Simulation summary

r²SCAN predicts that cubic CdPuF₆ [#225] has an E above hull of 103 meV atom⁻¹, a cohesive energy (E_coh) of 4.47 eV/atom, a ρ_calc of 4.70 g cm⁻³ and an E_form (SOC) of -3.282 eV/atom.
r2SCAN + SOC gives electron carriers in monoclinic Al₄SiO₈ [#12] a Seebeck coefficient (1e+18 cm⁻³ doping, 600 K) of -471 uV/K, a Seebeck coefficient (1e+19 cm⁻³ doping, 600 K) of -276 uV/K and a Seebeck coefficient (1e+20 cm⁻³ doping, 600 K) of -108 uV/K.
r2SCAN+D3(BJ) predicts that trigonal TaPt₂SSe₅ [#156] (under 2 GPa pressure) has a lowest zone-center optical phonon frequency (negative if imaginary) of 27.16 cm^-1.
r²SCAN gives tetragonal ordered Ta₀.₅Nb₂.₅Ru [#139] a lowest zone-center optical phonon frequency (negative if imaginary) of 122.5 cm^-1.
r2SCAN+U+rVV10 predicts that LiCaMnCl5 [C2/c] has a DOS effective mass m_d* of the conduction band of 2.2 m0, a CB effective density of states at room temperature of 8.5e+19 per cm³, an energy offset of the next same-spin conduction band of 0.08 eV, a hole mass of 8.3 m0, a valence-band density-of-states effective mass of 6.7 m0 and an effective density of states in the valence band at room temperature of 4.4e+20 per cm³.
r²SCAN predicts that Cu2FeGeS4 [I-42m] has a S c-axis RMS displacement at 298 K of 0.091 Å and a r.m.s. amplitude of thermal vibration of S transverse to the c-axis at T = 298 K of 0.093 Å.
r2SCANh gives rhombohedral TlLu₁₅Bi₁₆O₄₈ [#146] a theoretical E_g (with SOC) of 3.64 eV, a ρ_calc of 9.39 g cm⁻³ and an energy relative to the most stable decomposition products of 46 meV atom⁻¹.
r2SCAN+rVV10 and r2SCAN predicts that cubic barium monotelluride [#221] has a conduction-band Fröhlich electron–phonon coupling constant of 1.67, an electron polaron binding energy of 28 meV, an electron polaron mass of 0.48 m0, a hole Fröhlich coupling constant of 1.68, a polaron binding energy for holes of 28 meV and a polaron effective mass m_p* (holes) of 0.45 m0.
r²SCAN predicts that Pt2TaGa [P4/mmm] has a Pt-5d N(E_F) per eV per Pt atom of 0.60, a Ta-5d N(E_F) per eV per Ta atom of 1.06, a Ga-4s N(E_F) per eV per Ga atom of 0.12 and a Ga-4p N(E_F) per eV per Ga atom of 0.36.
r²SCAN predicts that tetragonal MgMnRh₂ [#123] has a maximum spin moment within an atomic sphere of 3.79 μB.
r²SCAN predicts that monoclinic Sr₂MgTeO₆ [#12] has an E above hull of 0.0 meV atom⁻¹, a cohesive energy (E_coh) of 5.01 eV/atom, a ρ_calc of 5.65 g cm⁻³ and an E_form (SOC) of -2.541 eV/atom.
r²SCAN predicts that Zr3In [Pm-3m] has a volume-specific absorption cross-section σ_abs/V of a small sphere in H₂O (400–700 nm) of 15 μm²/μm³ and a volume-specific absorption cross-section σ_abs/V of a small sphere in H₂O (700–1350 nm) of 4.5 μm²/μm³.
r²SCAN gives trigonal SrBiSbO₆ [#163] (600 K) a phononic part of the thermal conductivity of 3.2 W/m·K, a κ_lat without phonon-isotope scattering of 3.2 W/m·K, a polycrystalline lattice thermal conductivity (100 nm grain size) of 2.5 W/m·K, a phonon thermal diffusivity of 1.3 mm²/s, an isochoric heat capacity Cv of 2.52 MJ/(m³ K) and a C_v-weighted anharmonic phonon linewidth as % of frequency of 2.8.
r2SCAN with HSE06 band edges gives nitrogen incorporated on the selenium sublattice in tetragonal Cu₂InBSe₄ [#82] a transition level ε(-1/0) measured from the VBM of 0.09 eV and a transition level ε(-1/0) measured down from the CBM of 1.63 eV.
r2SCAN shifted to the HSE06 gap predicts that monoclinic Ca₂GaTaO₆ [#12] has a refractive index in the long-wavelength limit of 1.99, an ε_∞ of 3.96, a n at 589 nm of 2.03, a Δn(λ → ∞) of 0.021, a refractive-index anisotropy at 589 nm of 0.021 and an Abbe number (ν_d) of 40.
HSE predicts that hexagonal BaMo₆Te₆ [#174] has a theoretical E_g (with SOC) of 0.00 eV.
r2SCAN+rVV10 predicts that amorphous (Ga₂O₃)₀.₉₅(In₂O₃)₀.₀₅ (remark: a learned potential made the glass) has a k_min(300 K) in the Cahill-Pohl model of 1.1 W/m·K, a Cahill minimum lattice thermal conductivity κ_min at high temperature of 1.2 W/m·K, a longitudinal sound speed c_L of 5.65 km s⁻¹ and a shear wave speed of 2.95 km s⁻¹.
r²SCAN gives PuOF2 [C2/c] an E_form of -3.69 eV/atom.
r2SCAN+rVV10 gives trigonal HfS₂(0001) deposited on cubic PbS(111) a work of separation W_sep of 0.23 J/m^2, a minimum distance across the interface d_min of 3.14 Å and an interface dipole of 1.07 eV.
r2SCAN with HSE06 band edges predicts that lithium at an interstitial site in orthorhombic zirconium(IV) pyrophosphate [#58] (at the chemical potential limit most favorable to the defect) (remark: further charges may be stable; The perfect crystal gains by a distortion that a defect or a carrier set off in another calculation, so it is probably unstable at 0 K, and these numbers are for the undistorted form) has a defect formation energy of the +1 charge state for E_F at the valence band edge of -3.01 eV and a defect formation energy of the 0 charge state for E_F at the valence band edge of 1.62 eV.
r2SCAN+rVV10 predicts that 1T-tantalum carbosulfide has a thermal expansion coefficient along the a axis at room temperature of 7.0 ×10⁻⁶ K⁻¹, an α_b (300 K) of 7.0 ×10⁻⁶ K⁻¹ and an α_c(300 K) of 7.7 ×10⁻⁶ K⁻¹.
r2SCAN+rVV10 with HSE06 band edges predicts that tetragonal CuAlS₂(101) deposited on hexagonal CaP(101̄0) has a valence band offset (CuAlS₂ relative to CaP) of -1.28 eV and a conduction band offset (CuAlS₂ relative to CaP) of 0.83 eV.
r²SCAN predicts that K2AuAl3Te6 [C2/c] has an atomic volume of 34.0 A^3/atom.
HSE gives monoclinic K₂Pu₃O₆ [#12] a theoretical E_gap of 0.16 eV.